DFT results

When honeycomb ruthenium tribromide is calculated with r2SCAN+rVV10, the volume of the unit cell (hexagonal axes, Z = 6) is 630.2 Å³ and the volume per atom is 26.26 Å³.
When BaIn (Cmcm) is calculated with PET-OMat-S (machine-learned potential) (remark: doubtful: it relaxed to a cell whose proportions differ from the given one's by over 8%), the unit cell volume is 334.9 Å³ and the number of formula units Z is 4.
We ran HSE06+D3 on TaI4 (C2/m) and found that its cell volume V is 672.6 Å³ and its number of atoms in the cell is 20.
We ran DFT-r2SCAN on palladium hafnium silicide (Pd$_{2}$Hf$_{3}$Si$_{4}$) (C2/m) and found that its volume of the unit cell is 291.5 Å³ and its number of formula units Z is 2.
When InGa3PAs3 (P1) is calculated with DFT-HSE06, the cell volume V is 188.7 Å³ and the number of formula units Z is 1.
When Ca$_{4}$SeTe$_{3}$ (Cmmm) is calculated with CAM-B3LYP, the volume of the unit cell is 499.6 Å³ and the number of formula units Z is 2.
When aluminum orthoarsenate (Pnma) is calculated with DFT-PBEsol, the unit-cell volume (24 atoms) is 254.4 Å³.
We ran r2SCAN+D3 on θ-Fe4Al13 (C2/m) and found that its unit cell volume is 1423 Å³ and its number of formula units Z is 6.
We ran PET-OMat-S (machine-learned potential) on Mn$_{6}$SnGeC$_{2}$ (P4/mmm) and found that its unit cell volume is 114.3 Å³, its number of formula units Z is 1 and its volume per atom is 11.43 Å³.
When magnesium tin nitride (P$\bar{4}$m2) is calculated with PET-OMat-S (machine-learned potential), the unit cell volume is 57.27 Å³, the number of atoms in the cell is 4 and the volume per atom is 14.32 Å³.
We ran DFT-PBEsol on HfBe7 (P-6m2) and found that its unit cell volume (8 atoms) is 84.14 Å³.
When LiSc2In (Cmcm) is calculated with PET-OMAD-S (machine-learned potential), the conventional cell volume (Z = 4) is 334.6 Å³.
When lead tin bromide (Pb$_{2}$SnBr$_{6}$) (R$\bar{3}$m) is calculated with r2SCAN+rVV10, the conventional cell volume (hexagonal axes) is 935.8 Å³ and the number of atoms in the cell is 27.
When indium scandium oxide (In$_{3}$ScO$_{6}$) (R3) is calculated with DFT-PBEsol, the cell volume V (hexagonal axes) is 374.9 Å³ and the number of formula units Z is 3.
When TiWCN (R3m) is calculated with MS2, the unit-cell volume (hexagonal axes) is 120.1 Å³ and the number of atoms in the cell is 12.
We ran DFT-PBEsol on MgCuP (P4/nmm) and found that its unit-cell volume is 88.72 Å³ and its number of atoms in the cell is 6.
When magnesium silver gallium telluride (MgAgGaTe$_{3}$) (Cm) is calculated with DFT-HSE06, the volume of the unit cell is 383.4 Å³ and the number of atoms in the cell is 12.
When PdAg intermetallic (P$\bar{6}$m2) is calculated with vdW-DF3-opt1, the unit-cell volume (2 atoms) is 31.53 Å³.
We ran MACE-MPA-0 (machine-learned potential) on VPd$_{3}$ intermetallic (Fmmm) and found that its unit cell volume is 237.2 Å³ and its number of atoms in the cell is 16.
We ran r2SCAN+rVV10 on Bi$_{2}$Ge$_{2}$S$_{5}$ (Pnma) and found that its unit-cell volume (36 atoms) is 839.9 Å³.
We ran DFT-r2SCAN on Ti2B5 (R-3m) and found that its unit-cell volume (hexagonal axes, 21 atoms) is 171.2 Å³.
We ran DFT-r2SCAN on holmium neptunium oxide (Ho$_{6}$NpO$_{12}$) (R$\bar{3}$) and found that its conventional cell volume (hexagonal axes) is 781.5 Å³ and its number of formula units Z is 3.
We ran rev-vdW-DF2 on WNi$_{3}$Zn$_{2}$ intermetallic (P4/mmm) and found that its unit cell volume is 73.63 Å³ and its number of formula units Z is 1.
We ran DFT-r2SCAN on La2MgNi4Ge3 (P-4m2) and found that its unit cell volume is 174.4 Å³ and its number of formula units Z is 1.